formula, space group, method, "constant-volume heat capacity (Cv, 50 K) [J/(mol K)]", "constant-volume heat capacity (Cv, 100 K) [J/(mol K)]", "constant-volume heat capacity (Cv, 200 K) [J/(mol K)]", "constant-volume heat capacity (Cv, 298 K) [J/(mol K)]", "constant-volume heat capacity (Cv, 600 K) [J/(mol K)]", "constant-volume heat capacity (Cv, 1000 K) [J/(mol K)]"
SrCaCr₂O₈ (strontium calcium chromium oxide), I-4m2, DFT (r2SCAN), 47, 112, 182, 220, 270, 287
PbNiF₆ (lead nickel fluoride), R-3, r2SCAN+U, 37.6, 88.0, 145.6, 170.4, 191.2, 196.8
AlSnO(BO₃), Pnma, DFT (r2SCAN), 14.0, 38.5, 82.6, 111.3, 149.8, 164.5
NiC₆N₂H₄Br₂, Pmc2₁, r2SCAN+rVV10, 51, 99, 150, 186, 262, 310